Calculated properties

## AgCoNbO₄ in P4₃22
PBE+U results
magnetic moment: 0.00 μB/formula unit

## CaRhF₇ in P1̄
r²SCAN results
remark: the magnetic order is undecided
magnetic moment: 2.00 μB/formula unit

## Ru₃Rh₂Co₇ in P3m1
BEEF-vdW results
remark: another spin order may be lower
magnetic moment: 12.03 μB/formula unit

## Mn₂MoN₃ in P6₃/mmc
r²SCAN results
magnetic moment: 0.00 μB/formula unit

## CoPtF₄ in Cmmm
HSE06 results
remark: doubtful: the run may have ended in a false, metastable or unconverged electronic or spin state; another spin order may be lower
magnetic moment: 1.00 μB/formula unit

## beta-tungsten oxide (W₁₀O₂₉)
BLYP results
magnetic moment: 0.00 μB/formula unit

## Ba10Ru6O31 in P31m
r²SCAN results
remark: the magnetic order is undecided
magnetic moment: 6.00 μB/formula unit

## Ca₂MnO₃ in Immm
r²SCAN results
remark: other calculations of this phase find no net moment
magnetic moment: 5.00 μB/formula unit

## TaV₃O₈ in R3̄
r²SCAN results
remark: another spin order may be lower
magnetic moment: 4.00 μB/formula unit

## palladium(IV) oxide in Pnnm
r²SCAN results
magnetic moment: 0.00 μB/formula unit

## Co₂PdPtCu₄ in P4mm
GGA-PBE results
remark: another spin order may be lower
magnetic moment: 3.82 μB/formula unit

## Mg₂CuHg₃O₆ in C2/m
GGA-PBEsol results
remark: another spin order may be lower
magnetic moment: 1.00 μB/formula unit

## tetragonal rutile vanadium(IV) oxide
GGA-PBEsol results
magnetic moment: 0.99 μB/formula unit

## Y₃Ti₂N₄ in P3̄m1
rev-vdW-DF2 results
magnetic moment: 0.00 μB/formula unit

## Zr₂Mo₃Co in P6₃/mmc
r²SCAN results
magnetic moment: 0.00 μB/formula unit

## Pb₅Bi₂S₈ in C2/m
r2SCAN+rVV10 results
magnetic moment: 0.00 μB/formula unit

## FeTaSe₂Te₂ in P6̄m2
HSE03 results
remark: another spin order may be lower
magnetic moment: 1.27 μB/formula unit

## Fe₃Ni₄ in C2/m
r²SCAN results
remark: another spin order may be lower
magnetic moment: 11.47 μB/formula unit

## ScFe₂GeC in Cmcm
r²SCAN results
remark: other calculations of this phase find no net moment
magnetic moment: 2.18 μB/formula unit

## CdO in P42/mnm
r²SCAN results
magnetic moment: 0.00 μB/formula unit

## Na₂CuO₂ in Immm
r2SCAN+U results
magnetic moment: 0.00 μB/formula unit

## Rb₆Ba₃P₄S₁₆ in I4̄c2
r2SCAN+rVV10 results
magnetic moment: 0.00 μB/formula unit

## Fe7Ga in I4/mmm
r2SCAN+rVV10 results
magnetic moment: 17.75 μB/formula unit

## Al₃MoO₆ in Pna2₁
r2SCAN+U results
magnetic moment: 0.00 μB/formula unit